Computed values

| crystal | space group | theory | αV/3 (300 K) [ppm/°C] | Grüneisen parameter at 300 K | heat capacity Cp at 300 K [J/(mol K)] | entropy at 298.15 K [J/(mol K)] | experiment |
|---|---|---|---|---|---|---|---|
| MgGeAs2 | I-42d | PET-OMAD-S (machine-learned potential) | 5.320 | 0.558 | 92.64 | 133.96 | - |
| AlInV2O8 | C2/m | PET-OMAD-S (machine-learned potential) | 6.497 | 0.700 | 216.0 | 205.8 | - |
| RuRh3 | Pm-3m | r²SCAN | 8.128 | 2.457 | 99.20 | 126.20 | - |
| NaCl-type gallium telluride (GaTe) | - | GGA-PBEsol | 21.07 | 2.129 | 51.46 | 91.46 | GaTe (C2/m): heat capacity 11.816 cal/(mol K) (298 K), standard entropy 85.4 J/(mol K) (298 K, calorimetry) |
| CoGe2 | Fm-3m | GGA-PBEsol | 12.37 | 1.955 | 72.81 | 96.27 | - |
| In2Ga2AlP5 | I-4m2 | r²SCAN | 4.156 | 0.613 | 218.9 | 276.3 | - |
| PtAlSn | F-43m | r²SCAN | 9.637 | 1.915 | 72.54 | 104.49 | - |
| B2 LuZn | Pm-3m | PET-OMAD-S (machine-learned potential) | 13.87 | 1.520 | 49.70 | 89.14 | - |
| CaZnAsF | P4/nmm | GGA-PBEsol | 17.34 | 1.466 | 95.20 | 127.52 | - |
| CdCN2 (cadmium cyanamide) | R-3m | PET-OMAD-S (machine-learned potential) | 9.459 | 1.081 | 71.32 | 86.88 | - |
| B2 BeTi | - | PET-OMAD-S (machine-learned potential) | 6.907 | 1.005 | 39.18 | 36.58 | - |
| Al3BP4 | Cm | PET-OMAD-S (machine-learned potential) | 2.316 | 0.354 | 158.96 | 158.24 | - |
| B2 PdCu | Pm-3m | GGA-PBEsol | 11.96 | 2.176 | 49.30 | 68.94 | - |
| MgSi | Pnma | GGA-PBEsol | 15.93 | 1.516 | 46.34 | 55.46 | - |
| CsCl-type ScRh | - | PET-OMAD-S (machine-learned potential) | 10.13 | 1.763 | 47.50 | 62.90 | - |
| K3TlBr4 | Pm-3m | r²SCAN | 34.73 | 1.572 | 206.32 | 408.00 | - |